DFT results

| formula | symmetry | case | theory | remark | result |
|---|---|---|---|---|---|
| Al₂GaP₂Sb | P3m1 | - | PET-OMat-S+D3(BJ) (machine-learned potential) | - | lowest optical phonon at the zone centre (negative if imaginary) 43.92 cm⁻¹ |
| intermetallic RuRhAgCu | F-43m | - | r2SCAN | doubtful | volume 14.5 Å³/atom |
| beta-AlLi | - | -1% uniaxial strain along [110] | PBE+D3(BJ) | - | density of states within about 0.2 eV of the Fermi level 0.169 states/eV per atom; mean Fermi velocity 5.437 10⁵ m/s; energy relative to the unstrained cell 0.389 meV/atom; uniaxial stress, positive in tension -0.951 GPa |
| KFeBr₄ (potassium iron bromide) | I4₁/a | - | r2SCAN+rVV10 | - | largest atomic moment 3.79 μB; magnetisation 0.00 T; lead of parallel spins over the best other order -6 meV per magnetic atom |